MACE-MPA-0+D3(BJ) (machine-learned potential) run on Sn2LaTaO6 in C2/m finished: cell volume (20 atoms) = 309.0 Å³